PET-OMat-S (machine-learned potential) gives Al2Cu2SSe3 [C2] a cell volume V of 339.5 Å³, a number of formula units Z of 2 and a volume per atom of 21.22 Å³. r2SCAN+rVV10 predicts that AuRb2S4V [Fddd] has a cell volume of 1726 Å³ and a number of atoms in the cell of 64. SevenNet-l3i5 (machine-learned potential) gives MoN3Zr2 [P-3m1] a volume of the conventional unit cell (6 atoms) of 69.66 Å³. optB86b-vdW predicts that Zr2GaS4 [P2/m] has a volume of the conventional unit cell of 163.7 Å³ and a number of atoms in the cell of 7. DFT-PBEsol gives BaLi2O2 [I4_1/amd] a cell volume V of 312.2 Å³ and a number of atoms in the cell of 20. DFT-r2SCAN gives AsB4P3 [P3m1] a cell volume of 97.20 Å³, a number of atoms in the cell of 8 and a volume per atom of 12.15 Å³. PET-OMAD-S (machine-learned potential) gives InNb3 [Pm-3n] a unit-cell volume of 145.8 Å³ and a number of formula units Z of 2. EAM (force field) predicts that Ta2Zr [I4/mmm] has a unit cell volume (6 atoms) of 116.3 Å³. r2SCAN+rVV10 predicts that Cl6LiRb2Y [P2_1/c] has a cell volume V (Z = 2) of 537.2 Å³. DFT-PBEsol predicts that ordered Hf0.75Ti0.25P [P3m1] has a cell volume (8 atoms) of 135.2 Å³. EAM (force field) gives W2CoPt [Pmm2] a volume of the conventional unit cell (4 atoms) of 61.53 Å³. LAK gives STaTe [F-43m] a unit cell volume of 1248 Å³ and a number of atoms in the cell of 48. PW91 predicts that SrGaSnH [P3m1] has a cell volume of 90.92 Å³, a number of atoms in the cell of 4 and a volume per atom of 22.73 Å³. r2SCAN+rVV10 predicts that Mn6Mo2W [Fmmm] (remark: doubtful) has a volume of the unit cell (Z = 4) of 508.9 Å³. DFT-r2SCAN predicts that Li7Pb2 [P-3m1] has a volume of the unit cell (9 atoms) of 166.1 Å³ and a volume per atom of 18.46 Å³. DFT-PBE predicts that YbVO4 (ytterbium orthovanadate) [I4_1/amd] has a volume of the unit cell (24 atoms) of 321.1 Å³. DFT-PBEsol gives GeO8Zr3 [Pmmm] a conventional cell volume (12 atoms) of 125.5 Å³. PET-OMat-S (machine-learned potential) gives Ru2PtAl3 [Cmmm] a unit-cell volume (Z = 2) of 165.2 Å³ and a volume per atom of 13.77 Å³. DFT-r2SCAN predicts that CdTi2S4 [Fd-3m] has a conventional cell volume of 1146 Å³, a number of atoms in the cell of 56 and a volume per atom of 20.46 Å³. r2SCAN+rVV10 predicts that TlAlSe2 [I4/mcm] has a volume of the unit cell of 413.8 Å³, a number of atoms in the cell of 16 and a volume per atom of 25.86 Å³. DFT-r2SCAN gives KNaO7Tl2V2 [P3] a unit cell volume (13 atoms) of 216.1 Å³ and a volume per atom of 16.62 Å³. r2SCAN+rVV10 predicts that Zn2GaO3(NO3) [P21/c] has a volume of the unit cell of 464.4 Å³ and a number of formula units Z of 4. DFT (LDA) predicts that Cd5HgSSe5 [P3m1] has a cell volume (12 atoms) of 318.5 Å³. r2SCAN+rVV10 predicts that BeCl4Mg [P-42c] has a unit-cell volume of 280.6 Å³ and a number of atoms in the cell of 12. vdW-DF2 predicts that YIn2Al [P4/mmm] has a cell volume (Z = 1) of 101.9 Å³. PET-OMat-S (machine-learned potential) predicts that ordered BaSe0.5Te0.5 [P4/mmm] has a unit cell volume (4 atoms) of 164.5 Å³ and a volume per atom of 41.13 Å³. PET-OMat-S (machine-learned potential) predicts that HLiNd2O3 [Immm] has a volume of the conventional unit cell (Z = 2) of 165.3 Å³ and a volume per atom of 11.81 Å³. DFT-HSE06 predicts that BeCdHgTe3 [Cm] has a unit cell volume (Z = 2) of 364.7 Å³. rev-vdW-DF2 gives GeS4Sb2 [R-3m] a unit cell volume (hexagonal axes, 21 atoms) of 468.3 Å³ and a volume per atom of 22.30 Å³. DFT-r2SCAN predicts that N13Si4Ti3W4 [P-3m1] has a unit-cell volume of 246.5 Å³ and a number of atoms in the cell of 24. DFT-r2SCAN gives Mo5Si2 [C2/c] a unit cell volume (Z = 20) of 2026 Å³. DFT-HSE06 gives CuCN2 [Cmcm] (remark: doubtful: it relaxed to a cell whose proportions differ from the given one's by over 8%) a unit cell volume (16 atoms) of 168.7 Å³.